Computed values

| Compound | Symmetry | Method | Result |
|---|---|---|---|
| La2Au6Sb3 | #166 | DFT (r2SCAN) | cell volume V (hexagonal axes, 33 atoms) 791.7 Å³; volume per atom 23.99 Å³ |
| zirconium(IV) oxide | #137 | PET-OMAD-S (machine-learned potential) | unit cell volume 66.49 Å³; number of formula units Z 2 |